- zinc-blende Si0.5Ge0.5: DFT (PBE) unit cell volume (8 atoms) 175.4 Å³, volume per atom 21.92 Å³